Calculated properties

Sc2IrNi3 (R-3m), neutral Ni vacancy, 24-atom cell, from the pure elements by r2SCAN+rVV10 -> formation energy E_f 2.12 eV
MnFe3 (P-6m2) by r²SCAN -> Mn-3d N(EF) per eV per Mn atom 0.39, Fe-3d N(EF) per eV per Fe atom 0.74
cubic NaClO3, electrons by HSE06 + spin-orbit coupling (remark: The electrons are so heavy that they may hop rather than move in bands, which the calculation assumes) -> thermoelectric power (TEP) at 600 K with doping of 1e+18 per cubic centimetre -850 μV/K, thermoelectric power (TEP) at 600 K with doping of 1e+19 per cubic centimetre -651 μV/K, thermoelectric power (TEP) at 600 K with doping of 1e+20 per cubic centimetre -453 μV/K, thermoelectric power (TEP) at 600 K with doping of 1e+21 per cubic centimetre -253 μV/K
Cu3Ga3SiSe8 (P-4) by r²SCAN -> CBM effective mass 0.16 m_0
Zr3GeO8 (I-42m), +0.75% shear strain between [001] and [110] by HSE -> calculated lowest direct band-gap energy E_dir 5.924 eV
Ga2OF4 (#2) by HSE -> calculated direct gap Eg^dir 5.38 eV
W4Te3 (#166) by rev-vdW-DF2 -> mean density of states in a window of roughly ±0.4 eV centred on EF 0.754 states/eV per atom
cubic GaSb(110) deposited on cubic Li2Se(110) by r2SCAN+rVV10 -> work per unit area to separate the interface into two free surfaces 0.847 J/m², smallest cross-interface atomic separation 2.60 angstrom, interface dipole (ID) 1.12 eV
K2OsCOBr5 (Pnma) by r2SCAN+rVV10 -> elastic shear modulus 6.4 GPa, E 17.1 GPa, Poisson's ratio σ 0.34, mass per unit volume 4.31 g/cc, bulk modulus 16.8 GPa, universal elastic anisotropy index 0.38
TlGaSTe (#156), under biaxial strain of +3% in the (0001) plane, other dimensions fixed by r2SCAN+D3(BJ) -> mean density of states in a window of roughly ±0.2 eV centred on EF 0.068 states/eV per atom, strain energy 12.46 meV per atom, ⟨σ∥⟩ (tension positive) 2.264 GPa
ZrCd3 (#221) by r²SCAN -> plasma frequency 3.52 eV, r.m.s. Fermi speed 3.54 ×10⁵ m/s, interconnect figure of merit ρλ 16.2 ×10⁻¹⁶ Ω m²
Sr3ScNb2O9 (#164) by r²SCAN -> magnetization M 0.00 μB/atom